DFT results

C3N4 in No. 176
functional: r²SCAN+rVV10
mass density: 3.57 g cm⁻³
cohesive energy: 5.61 eV/atom
measured: C3N4 (cubic (c-C3N4), primitive): density 2.62 g/cm³ (X-ray density, recovered to ambient, X-ray diffraction)

Ag2ZnScF7 in Imm2
functional: GW (G0W0@r²SCAN)
theoretical band gap: 5.4 eV

BaYAgTe3 in No. 63
functional: r²SCAN+rVV10
convex hull distance ΔE_hull: 0.0 meV per atom
cohesive energy: 4.37 eV/atom
mass density: 6.19 g cm⁻³
energy of formation including the spin-orbit interaction: -1.485 eV/atom

LaPdSbO6 in No. 149, Zr_{La} center
functional: r²SCAN with HSE06 band edges
remark: further charges may be stable
(0/+) donor level above the valence band: 2.46 eV
(0/+) donor level below the conduction band: 1.09 eV

Ti6AlSn in No. 11, NSP calculation
functional: r2SCAN meta-GGA
ΔEf: -0.3 eV/atom

In2Se2S in No. 169
functional: r2SCAN meta-GGA
theoretical band gap: 1.8 eV

MgTe0.5S0.5/MgSe0.5S0.5 interface (substrate: InP(001))
functional: HSE06+SOC
conduction band offset (MgSe0.5S0.5 relative to MgTe0.5S0.5): -0.228 eV
valence band offset (MgTe0.5S0.5 relative to MgSe0.5S0.5): 1.30 eV
theoretical energy gap of MgTe0.5S0.5: 2.71 eV
theoretical energy gap of MgSe0.5S0.5: 3.79 eV

YGa3 in No. 221, Y_{i}⁰ center, Y-rich limit, 32-atom supercell
functional: r2SCAN meta-GGA
remark: doubtful
formation enthalpy: -0.3 eV

orthorhombic BaSi2, for T = 600 K
functional: r2SCAN meta-GGA
κ_lat: 0.77 W/mK
κ_lat without phonon-isotope scattering: 0.78 W/mK
κL at 100 nm grain size: 0.63 W/mK
lattice thermal diffusivity: 0.56 mm²/s
isochoric heat capacity Cv: 1.37 MJ/(m³ K)
heat-capacity-weighted relative anharmonic linewidth (% of phonon frequency): 7.0

PdTe(0001) [P63/mmc]/B6As(0001) [R-3m]
functional: r²SCAN+rVV10
closest atomic contact across the interface: 2.07 Å
interface dipole Δ: -0.44 eV

SrIn2S4 in Cccm
functional: r²SCAN+rVV10
mean vibrational wavenumber of the Sr sublattice: 103 cm⁻¹
mean vibrational wavenumber of the In sublattice: 125 cm⁻¹
mean vibrational wavenumber of the S sublattice: 233 cm⁻¹

NaLiReCl6 in No. 163
functional: r2SCAN meta-GGA
abs(CQ) for Li: 0.012 MHz
max. NQR freq. (Li): 0.006 MHz
main component Vzz of the EFG tensor at Re: -0.23 ×10²¹ V/m²
ηQ(Re): 0.07
abs(CQ) for Re: 10.7 MHz
max. NQR freq. (Re): 3.22 MHz

C4H16Cl2N8NiS4 in I4
functional: HSE06 hybrid DFT
theoretical band gap: 3.7 eV

La4Cu4O4SSe3 in No. 99
functional: r2SCAN meta-GGA
lowest optical phonon frequency at Γ (imaginary shown as negative): 62.67 cm⁻¹

Ca3LaCr2Ti2O12 in No. 6
functional: r2SCAN meta-GGA
mass density: 4.85 g cm⁻³
formation energy ΔEcp relative to the most competing phases: 7 meV per atom
cohesive energy: 6.22 eV/atom

Rb2CuNbTe4 in No. 70, temperature: 300
functional: Boltzmann equation in r²SCAN+rVV10
average κ_lat (r2SCAN+vdW, 300 K): 0.53 W/mK
smallest principal value of the lattice thermal conductivity tensor at 300 K from the Boltzmann transport equation with r²SCAN: 0.27 W/mK
highest-to-lowest directional ratio of lattice thermal conductivity κl at 300 K obtained by solving the BTE with r2SCAN force constants: 3.15
average relative linewidth ⟨Γ/ω⟩ at 300 K from the r2SCAN phonon Boltzmann equation: 4.78 %
proportion of κL due to wave-like phonon tunnelling at 300 K (Boltzmann equation, r2SCAN): 19.84 %

Cu2O3 in No. 43, Vac_{Cu} center
functional: HSE06 hybrid DFT
remark: further charges may be stable
(+/2+) double donor level above the valence band: 0.51 eV
(+/2+) double donor level below the conduction band: 1.03 eV

YRh2Ga3 in No. 191
functional: r2SCAN meta-GGA
interband imaginary permittivity ε″ at 0.5 eV: 90
interband imaginary permittivity ε″ at 0.75 eV: 51
interband imaginary permittivity ε″ at 1 eV: 41
interband imaginary permittivity ε″ at 1.25 eV: 18
interband imaginary permittivity ε″ at 1.5 eV: 10
interband imaginary permittivity ε″ at 2 eV: 8.4

Rb2CeTe3 in No. 12
functional: r²SCAN+rVV10
theoretical band gap: 0.9 eV

Mg8RhAg2 in No. 12
functional: r2SCAN meta-GGA
maximum ρλ over the transport axes: 17.4 ×10⁻¹⁶ Ω m²

Pt5Zn2Al in No. 55
functional: r2SCAN meta-GGA
interband imaginary permittivity ε″ at 3 eV: 11
interband imaginary permittivity ε″ at 5 eV: 6.5

Mg2AgAl3 in P63/mmc
functional: r2SCAN meta-GGA
bulk modulus B: 75 GPa

orthorhombic Ba2P2O7, for T = 600 K
functional: r2SCAN meta-GGA
3rd-order/2nd-order force ratio in percent for thermal displacements with classical statistics: 20
percent 4-phonon contribution to τ⁻¹ of heat-carrying phonons: 21
percent of lattice heat conduction due to interband phonon tunneling: 40

Pd5AuAl3 in No. 193
functional: r2SCAN meta-GGA
Pd–Al nearest-neighbor distance: 2.43 Å
nearest-neighbour Au–Au distance: 2.75 Å
nearest-neighbour Pd–Pd distance: 2.75 Å